Computed values

Q: What does DFT-PBE give for Y2FeAl3 (space group R-3m)?
A: The unit-cell volume (hexagonal axes) is 347.0 Å³, the number of formula units Z is 3 and the volume per atom is 19.28 Å³.

Task: estimate the r2SCAN+rVV10 result for In2AlAsP2 (space group I-4m2).
Answer: unit-cell volume (12 atoms) 293.2 Å³

Task: estimate the DFT-PBEsol result for MgCd2Se3 (space group P63mc).
Answer: unit-cell volume (Z = 2) 329.8 Å³ and volume per atom 27.48 Å³

Q: What does DFT-r2SCAN give for CuGa5Se8 (space group F-43m)?
A: The cell volume is 1214 Å³ and the number of atoms in the cell is 56.

Task: estimate the DFT-PBEsol result for LiCuIn2Te4 (space group I-4).
Answer: unit cell volume 493.1 Å³ and number of formula units Z 2

Task: estimate the r2SCAN-L result for spinel MgTi2O4.
Answer: unit cell volume 605.7 Å³, number of atoms in the cell 56 and volume per atom 10.82 Å³

Q: What does DFT-r2SCAN give for Ni4GeP (space group P21/m)?
A: The volume of the unit cell is 137.4 Å³ and the number of formula units Z is 2.

Q: What does r2SCAN+rVV10 give for SrPbCdO2ICl (space group Cm)?
A: The unit cell volume is 331.4 Å³, the number of formula units Z is 2 and the volume per atom is 23.67 Å³.

Q: What does EAM (force field) give for WMo2 (space group Cmmm)?
A: The unit cell volume (Z = 4) is 189.7 Å³.

Q: What does DFT-r2SCAN give for ThPt3Si (space group I4mm)?
A: The unit-cell volume is 183.6 Å³, the number of atoms in the cell is 10 and the volume per atom is 18.36 Å³.

Task: estimate the PET-OMat-S (machine-learned potential) result for rock-salt YSe.
Answer: conventional cell volume 192.0 Å³ and number of formula units Z 4

Q: What does DFT-PBE give for Ba3Fe3Al2 (space group P63/mmc)?
A: The unit cell volume is 425.8 Å³ and the number of atoms in the cell is 16.

Q: What does DFT-PBEsol give for CaLaCo4P4 (space group P4/mmm)?
A: The unit cell volume (Z = 1) is 144.4 Å³.

Q: What does DFT-PBEsol give for Ge4TeS3 (space group Pm-3m)?
A: The volume of the conventional unit cell is 167.3 Å³ and the number of formula units Z is 1.

Q: What does N12 give for Rb2KTlI4 (space group P2/m)?
A: The conventional cell volume is 381.7 Å³, the number of atoms in the cell is 8 and the volume per atom is 47.71 Å³.

Task: estimate the PET-OMAD-S (machine-learned potential) result for LaBiAl2O6 (space group R32).
Answer: cell volume V (hexagonal axes, Z = 3) 325.8 Å³

Task: estimate the DFT-r2SCAN result for GdSn3V7WO28 (space group P1).
Answer: unit cell volume (Z = 1) 706.8 Å³

Task: estimate the r2SCAN+U result for Li2CrO2F (space group P63/mmc).
Answer: unit cell volume 103.2 Å³ and number of atoms in the cell 12

Task: estimate the DFT-PBEsol result for RhPt5Cu4 (space group P4/mmm).
Answer: unit cell volume (10 atoms) 134.6 Å³ and volume per atom 13.46 Å³

Q: What does DFT-r2SCAN give for ZnGeN2 (space group I-42d)?
A: The conventional cell volume is 181.8 Å³ and the number of atoms in the cell is 16.

Task: estimate the EAM (force field) result for FeCoPdAu (space group Pmmm).
Answer: conventional cell volume 54.63 Å³ and number of atoms in the cell 4

Q: What does DFT-r2SCAN give for Ba3N (space group Cmme)?
A: The cell volume (16 atoms) is 707.6 Å³.

Q: What does DFT-r2SCAN give for YRhGa6 (space group P4/mmm)?
A: The unit cell volume is 143.9 Å³, the number of atoms in the cell is 8 and the volume per atom is 17.99 Å³.

Task: estimate the PET-OMat-S+D3(BJ) (machine-learned potential) result for Pt2IBr2Cl3 (space group Cc).
Answer: cell volume 851.8 Å³ and number of formula units Z 4